DFT results

CoNi2Ge2 (Pbcm) by r2SCAN -> volume 12 Å3/atom
Ti₂Ta₃Nb₄WS₁₆ (P6̄m2, No. 187) by r2SCAN+rVV10 -> volume 18 Å3/atom